Simulation summary

[r2SCAN] Ba2LaPd9 (R-3m) (remark: metallic, and in good metals electrons carry most of the heat): K/μ = 3.23, longitudinal elastic wave velocity (vl) = 3.90 km s⁻¹, transverse sound velocity = 1.83 km s⁻¹, average sound velocity = 2.06 km s⁻¹, Debye temperature = 226 K, κL,min = 0.57 W/(m·K)